vdW-DF3-opt2 run on B4As3N (P-43m) finished: E_mix (ref. BN and BAs, both F-43m) = 449.3 meV atom⁻¹